Simulation summary

trigonal Ga₂B₄N₅P [P3m1, no. 156]
functional: r2SCAN+rVV10
calculated bandgap energy: 0.00 eV

rhombohedral AlGeSe₃ [R3̄, no. 148]
functional: HSE06
calculated bandgap energy: 2.15 eV

Ba5Ag2(TeO6)(PO4)2 [R-3m]
functional: HSE06
calculated bandgap energy: 3.47 eV

monoclinic HNiOCl [Cm, no. 8], spins up-up-down
functional: BLYP
calculated bandgap energy: 1.13 eV

cubic Tl₂AgInF₆ [Fm3̄m, no. 225]
functional: HSE06
calculated bandgap energy: 3.88 eV

triclinic C₁₉H₁₆O₃ [P1̄, no. 2]
functional: HSE06
calculated bandgap energy: 2.35 eV

monoclinic Na₄GaAl₂Si₃O₁₂Br [Cc, no. 9]
functional: r²SCAN
calculated bandgap energy: 5.11 eV

trigonal Y₃PTe₂ [P3̄m1, no. 164]
functional: HSE06
calculated bandgap energy: 0.00 eV

hexagonal ordered BaGe₁.₅Si₀.₅ [P6̄m2, no. 187]
functional: r2SCAN+SOC
calculated bandgap energy: 0.00 eV

tetragonal CaRh₄P₂ [P4₂/mnm, no. 136]
functional: r²SCAN
calculated bandgap energy: 0.00 eV

tetragonal Y₂Au₂Sn [P4/mbm, no. 127]
functional: HSE06
calculated bandgap energy: 0.00 eV

tetragonal SrCaLa₂Rh [P4/mmm, no. 123]
functional: r²SCAN
calculated bandgap energy: 0.00 eV

C28H28Cl6Fe2N4O2S2 [P-1]
functional: HSE06
calculated bandgap energy: 3.78 eV

tetragonal Ag₂CuInS₄ [I4̄2m, no. 121], +1.6% biaxial strain in the (001) plane, other dimensions held
functional: PBEsol
calculated bandgap energy: 0.00 eV

orthorhombic NbPd₂ [Immm, no. 71], +2% uniaxial strain along [100]
functional: HSE06
calculated bandgap energy: 0.00 eV

LaCuW2O8 [P-1]
functional: HSE06
calculated bandgap energy: 2.70 eV